antiperovskite Sc3InN [Pm-3m], neutral Sc vacancy, Sc-rich by r²SCAN → E_f 2.1 eV
InMgY [P-62m], neutral In-site vacancy (V_In), 1a position, fractional coordinates 0, 0, 0, indium-rich environment by r²SCAN → E_f 2.4 eV
LaB₂C [R-3m], neutral La-site vacancy (V_La) (3-fold site), relative to the pure elements, supercell of 48 atoms by TM (remark: doubtful: it includes the strain energy of another functional's geometry) → E_f 5.5 eV
Ca₅Ge₃O₁₁ [P-1], neutral O-site vacancy (V_O), O-rich limit by r²SCAN → E_f 3.5 eV